{"formula": "BaMn4Se8", "sg": "R-3m", "xc": "r2SCAN+SOC", "magnetic anisotropy constant [MJ/m³]": 0.28, "magnetic anisotropy energy [meV per magnetic atom]": 0.16, "magnetic anisotropy field [T]": 1.5, "magnetic hardness parameter": 1.30, "bound on the energy product [kJ/m³]": 42, "spin magnetisation [T]": 0.46}
{"formula": "tetragonal BaMn2P2", "sg": "I4/mmm, #139", "xc": "r2SCAN+SOC", "magnetic anisotropy constant [MJ/m³]": 0.38, "magnetic anisotropy energy [meV per magnetic atom]": 0.13}
{"formula": "hexagonal CaNi5", "sg": "P6/mmm, #191", "xc": "r2SCAN+SOC", "magnetic anisotropy constant [MJ/m³]": 1.08, "magnetic anisotropy energy [meV per magnetic atom]": 0.11, "magnetic anisotropy field [T]": 7.4, "magnetic hardness parameter": 3.17, "bound on the energy product [kJ/m³]": 27, "spin magnetisation [T]": 0.37}
{"formula": "orthorhombic V2Rh3Pd3", "sg": "Pmmm, #47", "xc": "r2SCAN+SOC", "magnetic anisotropy constant [MJ/m³]": 0.15, "magnetic anisotropy energy [meV per magnetic atom]": 0.034}
{"formula": "trigonal CsYVBr6", "sg": "P312, #149", "xc": "r2SCAN+SOC", "magnetic anisotropy constant [MJ/m³]": 0.0010, "magnetic anisotropy energy [meV per magnetic atom]": 0.0022, "spin magnetisation [T]": 0.10}
{"formula": "CsKIrF6", "sg": "P312", "xc": "r2SCAN+SOC", "magnetic anisotropy constant [MJ/m³]": -5.99, "magnetic anisotropy energy [meV per magnetic atom]": -7.5, "spin magnetisation [T]": 0.06}
{"formula": "monoclinic Sr2MnTaO6", "sg": "C2/m, #12", "xc": "r2SCAN+SOC", "magnetic anisotropy constant [MJ/m³]": 1.18, "magnetic anisotropy energy [meV per magnetic atom]": 0.92}
{"formula": "hexagonal SrRu2O6", "sg": "P63/mcm, #193", "xc": "r2SCAN+SOC", "magnetic anisotropy constant [MJ/m³]": 3.29, "magnetic anisotropy energy [meV per magnetic atom]": 1.3}
{"formula": "tetragonal TiTaMnCo", "sg": "P4mm, #99", "xc": "r2SCAN+SOC", "magnetic anisotropy constant [MJ/m³]": -0.38, "magnetic anisotropy energy [meV per magnetic atom]": -0.13, "spin magnetisation [T]": 0.21}
{"formula": "tetragonal MnFe2SnN", "sg": "P4/mmm, #123", "xc": "r2SCAN+SOC", "magnetic anisotropy constant [MJ/m³]": -1.35, "magnetic anisotropy energy [meV per magnetic atom]": -0.18, "spin magnetisation [T]": 0.32}
{"formula": "hexagonal Y2FeCo3", "sg": "P63/mmc, #194", "xc": "r2SCAN+SOC", "magnetic anisotropy constant [MJ/m³]": -0.50, "magnetic anisotropy energy [meV per magnetic atom]": -0.074, "spin magnetisation [T]": 0.70}
{"formula": "tetragonal FePd4Zn", "sg": "P4/mmm, #123", "xc": "r2SCAN+SOC", "magnetic anisotropy constant [MJ/m³]": -1.48, "magnetic anisotropy energy [meV per magnetic atom]": -0.79}
{"formula": "cubic NbMoMn4", "sg": "F-43m, #216", "xc": "r2SCAN+SOC", "magnetic anisotropy constant [MJ/m³]": 1.65, "magnetic anisotropy energy [meV per magnetic atom]": 0.22}
{"formula": "tetragonal Cu2MnAlSe4", "sg": "I-42m, #121", "xc": "r2SCAN+SOC", "magnetic anisotropy constant [MJ/m³]": 0.098, "magnetic anisotropy energy [meV per magnetic atom]": 0.11, "magnetic anisotropy field [T]": 0.93, "magnetic hardness parameter": 1.32, "bound on the energy product [kJ/m³]": 14, "spin magnetisation [T]": 0.26}
{"formula": "monoclinic LiMnP2O7", "sg": "C2, #5", "xc": "r2SCAN+SOC", "magnetic anisotropy constant [MJ/m³]": 0.99, "magnetic anisotropy energy [meV per magnetic atom]": 0.72}
{"formula": "tetragonal Ti2TaFe3", "sg": "P4/mmm, #123", "xc": "r2SCAN+SOC", "magnetic anisotropy constant [MJ/m³]": 2.70, "magnetic anisotropy energy [meV per magnetic atom]": 0.46}
{"formula": "tetragonal BaMoFeP2", "sg": "I-4m2, #119", "xc": "r2SCAN+SOC", "magnetic anisotropy constant [MJ/m³]": 0.29, "magnetic anisotropy field [T]": 2.6, "magnetic hardness parameter": 2.12, "bound on the energy product [kJ/m³]": 16, "spin magnetisation [T]": 0.29}
{"formula": "tetragonal Fe2AlO4", "sg": "I-4m2, #119", "xc": "r2SCAN+SOC", "magnetic anisotropy constant [MJ/m³]": 0.99, "magnetic anisotropy energy [meV per magnetic atom]": 0.22}
{"formula": "orthorhombic ZnMn3F8", "sg": "C222, #21", "xc": "r2SCAN+SOC", "magnetic anisotropy constant [MJ/m³]": 0.17, "magnetic anisotropy energy [meV per magnetic atom]": 0.063, "magnetic anisotropy field [T]": 1.3, "magnetic hardness parameter": 1.40, "bound on the energy product [kJ/m³]": 22, "spin magnetisation [T]": 0.33}
{"formula": "hexagonal CaRu2", "sg": "P63/mmc, #194", "xc": "r2SCAN+SOC", "magnetic anisotropy constant [MJ/m³]": 1.13, "magnetic anisotropy energy [meV per magnetic atom]": 0.19, "spin magnetisation [T]": 0.19}
{"formula": "trigonal YInVCl6", "sg": "P-31c, #163", "xc": "r2SCAN+SOC", "magnetic anisotropy constant [MJ/m³]": -0.0095}
{"formula": "monoclinic Tl2ReI2Br4", "sg": "C2/m, #12", "xc": "r2SCAN+SOC", "magnetic anisotropy constant [MJ/m³]": 0.19, "magnetic anisotropy energy [meV per magnetic atom]": 0.34}
{"formula": "Ti5WMn6", "sg": "Cmmm", "xc": "r2SCAN+SOC", "magnetic anisotropy constant [MJ/m³]": 0.13, "magnetic anisotropy energy [meV per magnetic atom]": 0.021, "magnetic anisotropy field [T]": 1.5, "magnetic hardness parameter": 1.86, "bound on the energy product [kJ/m³]": 9, "spin magnetisation [T]": 0.22}
{"formula": "tetragonal Ni9Al2As", "sg": "P4/mmm, #123", "xc": "r2SCAN+SOC", "magnetic anisotropy constant [MJ/m³]": 0.075, "magnetic anisotropy energy [meV per magnetic atom]": 0.0077}
{"formula": "hexagonal Mo2FeNi3", "sg": "P63/mmc, #194", "xc": "r2SCAN+SOC", "magnetic anisotropy constant [MJ/m³]": -1.96, "magnetic anisotropy energy [meV per magnetic atom]": -0.23, "spin magnetisation [T]": 0.91}
{"formula": "orthorhombic CoNi14Rh", "sg": "Amm2, #38", "xc": "r2SCAN+SOC", "magnetic anisotropy constant [MJ/m³]": 0.32, "magnetic anisotropy energy [meV per magnetic atom]": 0.023, "magnetic anisotropy field [T]": 0.90, "magnetic hardness parameter": 0.71, "bound on the energy product [kJ/m³]": 159, "spin magnetisation [T]": 0.90}
{"formula": "rhombohedral ScMo2Fe9", "sg": "R-3m, #166", "xc": "r2SCAN+SOC", "magnetic anisotropy constant [MJ/m³]": -0.76, "magnetic anisotropy energy [meV per magnetic atom]": -0.084, "spin magnetisation [T]": 1.49}
{"formula": "trigonal MnSn2I6", "sg": "P-31m, #162", "xc": "r2SCAN+SOC", "magnetic anisotropy constant [MJ/m³]": -0.025, "magnetic anisotropy energy [meV per magnetic atom]": -0.054}
{"formula": "triclinic FeCo7Ni2", "sg": "P-1, #2", "xc": "r2SCAN+SOC", "magnetic anisotropy constant [MJ/m³]": 0.90, "magnetic anisotropy energy [meV per magnetic atom]": 0.061, "magnetic anisotropy field [T]": 1.2, "magnetic hardness parameter": 0.58, "bound on the energy product [kJ/m³]": 671, "spin magnetisation [T]": 1.84}
{"formula": "trigonal Mn3CrTe4", "sg": "P-3m1, #164", "xc": "r2SCAN+SOC", "magnetic anisotropy constant [MJ/m³]": -0.67, "magnetic anisotropy energy [meV per magnetic atom]": -0.20, "spin magnetisation [T]": 0.06}